Calculated properties

formula & functional & remark & formation energy per atom (ΔE$_f$) [eV per atom] \\
\hline
a-Al-Y-Si-O (cation ratio Al:Y:Si = 40:37:23) & r2SCAN & a learned potential made the glass & -3.345 \\